DFT results

compound, symmetry, case, functional, remark, result, measured
AuBaLaTe3, "Cmcm, #63", "(001) surface plane, half a plane of BaAuTe termination above Te", r2SCAN+rVV10, -, filled surface states above valence top 0.26 eV; tensile surface stress averaged over directions -0.1 N/m, -
AlAu4Cu, "Cmmm, #65", -, rev-vdW-DF2, -, density of states within about 0.2 eV of the Fermi level 0.316 states/eV per atom, -
AlRuTi, "Cmcm, #63", -, DFT (r2SCAN), -, absorption of a small sphere in water (400 to 700 nm) 9.8 μm²/μm³; absorption of a small sphere in water (700 to 1350 nm) 4.1 μm²/μm³, -
ZnF2·2H2O, "C2/m, #12", -, r2SCAN+rVV10 shifted to the HSE06 gap, -, refractive index at long wavelengths 1.49; electronic permittivity 2.21; refractive index at 589 nm 1.50; birefringence at long wavelengths 0.068; birefringence at 589 nm 0.068; Abbe number 94, -
AgAuCoIn, "I-4m2, #119", at p = 6 GPa, DFT-LDA, -, density of states within about 0.4 eV of the Fermi level 0.788 states/eV per atom; largest spin moment on one atom 0.914 μB, -
Ga2GeMgN4, "I-42m, #121", -, hybrid DFT (HSE06), -, calculated least direct gap 3.40 eV, -
Zn3V2O8, Cmce, "Fe substituting for V, 1 in 4", r2SCAN+rVV10, doubtful: the cell isn't fully relaxed, substitution energy 6.04 eV, -
Mo4TaW3, "Pmmm, #47", -, DFT (r2SCAN), "metallic, and in good metals electrons carry most of the heat", electronic thermal conductivity by Wiedemann Franz at 300 K 160 W/(m K); bulk over shear modulus 2.11; longitudinal sound speed 5.63 km/s; transverse sound speed 3.03 km/s; mean sound speed 3.39 km/s; Debye temperature 400 K; minimum lattice thermal conductivity 1.0 W/(m K), -
HLa2LiO3, "Immm, #71", p-type transport, HSE06 + SOC, -, highest power factor over relaxation time (300 K) 9.2 ×10¹⁰ W/(m K² s); highest power factor over relaxation time (600 K) 18 ×10¹⁰ W/(m K² s); highest power factor over relaxation time (900 K) 25 ×10¹⁰ W/(m K² s), -
Ag4Rb2S3, "C2/m, #12", interstitial Rb (Rb(i)), r2SCAN with HSE06 band edges, -, transition level above valence band (+1/0) 0.92 eV; transition level below conduction band (+1/0) 0.02 eV, -
Ga3InP3Sb, "Pm, #6", -, hybrid DFT (HSE06), -, lowest optical phonon at the zone centre (negative if imaginary) 50.62 cm⁻¹, -
InSbS, C2/m, -, r2SCAN+rVV10, -, bulk modulus 20 GPa, -
film of VIr3 (110) [Pm-3m] on CuInS2 (110) [I-42d], -, -, r2SCAN+rVV10 with HSE06 band edges, this method failed a lab check: a barrier's change between two metals on one substrate, electron barrier 0.15 eV; hole barrier 1.04 eV, -
CoLa2Si, "R3m, #160", -, SevenNet-l3i5 (machine-learned potential), doubtful: it relaxed to a cell whose proportions differ from the given one's by over 8%, bulk modulus 44 GPa, -
wurtzite CdS, P63mc, -, r2SCAN0, -, bulk modulus 64 GPa, bulk modulus 64.3 GPa
BaIn6Sr5, "Cmmm, #65", -, DFT (r2SCAN), -, plasma frequency 4.54 eV; rms Fermi velocity 7.45 ×10⁵ m/s; resistivity times mean free path 18.7 ×10⁻¹⁶ Ω m²; lowest plasma frequency 3.61 eV; highest plasma frequency 5.02 eV; resistivity times mean free path along best axis 15.4 ×10⁻¹⁶ Ω m², -
Au4Ti3Zn2, "C2/m, #12", -, DFT (r2SCAN), -, formation energy -0.35 eV/atom, -
BiGeTe3, "C2/m, #12", p-type transport, HSE06 + SOC, -, "highest power factor over relaxation time (with a coefficient of at least 100 microvolt per K, 600 K) 30 ×10¹⁰ W/(m K² s)", -
Ba2CoCuN, "P4/mmm, #123", -, r2SCAN + SOC, -, "orbital moments (spins along c, Co) 0.038 μB; orbital moments (spins along a, Co) 0.063 μB", -
vanadyl arsenate, "P2_1/c, #14", -, GW (G₀W₀@r2SCAN), -, calculated least direct gap 4.41 eV; quasiparticle weight at valence top 0.73; quasiparticle weight at conduction bottom 0.72; calculated band gap with spin-orbit coupling 4.39 eV; calculated least direct gap with spin-orbit coupling 4.41 eV, -
CuRe2O8, P-1, -, r2SCAN+U+rVV10, -, density 5.87 g/cm³; energy above competing phases -56 meV/atom, -
GaGeSe, "R-3m, #166", -, r2SCAN+D4, -, calculated Kane energy of the transition across the least direct gap 2.60 eV, -
Ga3Ge2Mg3Ni, "P-62m, #189", -, DFT (r2SCAN), -, interband ε2 (3 eV) 23; interband ε2 (5 eV) 7.4, -
NbMnFe, Imma, -, MACE-MPA-0 (machine-learned potential), -, lowest optical phonon at the zone centre (negative if imaginary) 91.59 cm⁻¹, -